{"formula": "Pd₃Zn", "sg": "Fm3̄m, no. 225", "xc": "LDA", "cell volume V (Z = 4) [Å³]": 221.7, "volume per atom [Å³]": 13.86}
{"formula": "Cs₃CoO₃I", "sg": "P2₁, no. 4", "xc": "r2SCAN+U+rVV10", "volume of the conventional unit cell [Å³]": 527.2, "number of formula units Z": 2}